Computed values

1. ZrRh₄Zn₂Si (P4/mmm, No. 123): r2SCAN meta-GGA (remark: metallic, and in good metals electrons carry most of the heat) K/μ 2.55, longitudinal acoustic velocity 5.71 km s⁻¹, transverse acoustic velocity 2.90 km s⁻¹, vm 3.25 km s⁻¹, ΘD 401 K, κph,min 1.1 W/(m·K)
2. Y2MgRu2 (Immm): r2SCAN meta-GGA (remark: metallic, and in good metals electrons carry most of the heat) K/μ 2.57, longitudinal acoustic velocity 4.60 km s⁻¹, transverse acoustic velocity 2.33 km s⁻¹, vm 2.61 km s⁻¹, ΘD 282 K, κph,min 0.68 W/(m·K)
3. NiS₆F₂ (C2/m, No. 12): r2SCAN+rVV10 K/μ 2.05, longitudinal acoustic velocity 3.76 km s⁻¹, transverse acoustic velocity 2.04 km s⁻¹, vm 2.28 km s⁻¹, ΘD 256 K, κph,min 0.62 W/(m·K)
4. BaHf(BO₃)₂ (R3̄, No. 148): r2SCAN meta-GGA K/μ 2.32, longitudinal acoustic velocity 5.33 km s⁻¹, transverse acoustic velocity 2.79 km s⁻¹, vm 3.12 km s⁻¹, ΘD 394 K, κph,min 1.1 W/(m·K)
5. VB₄O₇ (Cmcm, No. 63): r2SCAN+U K/μ 1.67, longitudinal acoustic velocity 10.4 km s⁻¹, transverse acoustic velocity 5.97 km s⁻¹, vm 6.63 km s⁻¹, ΘD 998 K, κph,min 3.2 W/(m·K)
6. lithium formate monohydrate (CH₃LiO₃): r2SCAN+rVV10 K/μ 2.74, longitudinal acoustic velocity 4.79 km s⁻¹, transverse acoustic velocity 2.37 km s⁻¹, vm 2.67 km s⁻¹, ΘD 379 K, κph,min 1.2 W/(m·K)
7. copper(II) arsenate (P1̄, No. 2): r2SCAN meta-GGA K/μ 1.74, longitudinal acoustic velocity 4.87 km s⁻¹, transverse acoustic velocity 2.77 km s⁻¹, vm 3.08 km s⁻¹, ΘD 402 K, κph,min 1.1 W/(m·K)
8. Sr6SnO8 (Fm-3m): r2SCAN meta-GGA K/μ 1.67, longitudinal acoustic velocity 5.81 km s⁻¹, transverse acoustic velocity 3.35 km s⁻¹, vm 3.72 km s⁻¹, ΘD 428 K, κph,min 1.0 W/(m·K)
9. CaMn₂Al₁₀ (Cmcm, No. 63): r2SCAN meta-GGA (remark: metallic, and in good metals electrons carry most of the heat) K/μ 1.38, longitudinal acoustic velocity 7.00 km s⁻¹, transverse acoustic velocity 4.25 km s⁻¹, vm 4.70 km s⁻¹, ΘD 551 K, κph,min 1.3 W/(m·K)
10. Ba₄Sr₂Pd (C2/m, No. 12): r2SCAN meta-GGA (remark: metallic, and in good metals electrons carry most of the heat) K/μ 1.71, longitudinal acoustic velocity 2.30 km s⁻¹, transverse acoustic velocity 1.32 km s⁻¹, vm 1.47 km s⁻¹, ΘD 114 K, κph,min 0.19 W/(m·K)
11. Sc₂Cu₇ (R3̄m, No. 166): r2SCAN meta-GGA (remark: metallic, and in good metals electrons carry most of the heat) K/μ 2.59, longitudinal acoustic velocity 5.25 km s⁻¹, transverse acoustic velocity 2.65 km s⁻¹, vm 2.97 km s⁻¹, ΘD 367 K, κph,min 1.0 W/(m·K)
12. La₆Sb₂PSe₃ (C2/m, No. 12): r2SCAN+rVV10 (remark: metallic, and in good metals electrons carry most of the heat) K/μ 1.79, longitudinal acoustic velocity 4.38 km s⁻¹, transverse acoustic velocity 2.48 km s⁻¹, vm 2.76 km s⁻¹, ΘD 264 K, κph,min 0.54 W/(m·K)